Computed values

r2SCAN+SOC run on SrGa3Al9O19 in P63/mmc finished: valence spin splitting = 0.00 meV, valence spin splitting coefficient α = 0.00 eV Å, conduction spin splitting = 0.00 meV, conduction spin splitting coefficient α = 0.00 eV Å
r²SCAN run on NbPd6Au in P4/mmm finished: permittivity at 633 nm (ε1) = -6.7, permittivity at 633 nm (ε2) = 43
r²SCAN run on tetragonal Mg3Pd12Bi in P4/mmm, no. 123 finished: electrons per atom (filled shells, Pd 4d) = 9.4, band centre from the Fermi level (filled shells, Pd 4d) = -2.58 eV, electrons per atom (filled shells, Bi 6s) = 1.8, band centre from the Fermi level (filled shells, Bi 6s) = -11.07 eV, electrons per atom (filled shells, Bi 6p) = 2.9, band centre from the Fermi level (filled shells, Bi 6p) = -4.58 eV
LDA run on NaAlSe2 in C2/c, -0.8% biaxial strain in the (001) plane (remark: doubtful: it relaxed to a cell whose proportions differ from the given one's by over 8%) finished: energy relative to the unstrained cell = 0.400 meV/atom, mean in-plane stress, positive in tension = -0.352 GPa
r²SCAN run on α-NaCuPO4, at 300 K finished: frequency below which heat is carried (50%) = 56 cm-1, frequency below which heat is carried (90%) = 178 cm-1
r²SCAN run on orthorhombic Na3PuO4(OH)2 in Fdd2, no. 43 finished: site moments (Pu) = 1.00 μB
r²SCAN run on Sr2MgMoO6 in I4/m finished: strongest infrared line = 308 cm-1, strongest infrared line's intensity = 3334 km/mol, total infrared intensity = 10673 km/mol, highest polar longitudinal frequency = 768 cm-1
r2SCAN+rVV10 run on RuAl(110) on VB(111) (CrB structure) finished: work of separation = 4.69 J/m², work of adhesion (at most twice the metal's surface energy) = 4.69 J/m², contact angle = 43 degrees, spacing = 1.74 Å